Simulation summary

Calculations on BeZnP4 (space group C2221) with r2SCANh yield a volume of the conventional unit cell (Z = 8) of 863.5 Å³.
Calculations on Ga4SSeTe4 (space group R3m) with rev-vdW-DF2 yield a volume of the unit cell (hexagonal axes) of 749.8 Å³ and a number of formula units Z of 3.
With r2SCAN, we obtain for Ca2ScTaO6 (space group Fm-3m) a conventional cell volume (40 atoms) of 516.4 Å³.
With PBE+D3(BJ), we obtain for PbSb4Te7 (space group P-3m1, no. 164) a unit-cell volume of 382.0 Å³ and a number of formula units Z of 1.